Simulation summary

r2SCAN+rVV10 predicts that La₃AlSe₆ (#36) has a volume of the unit cell (Z = 4) of 1167 Å³.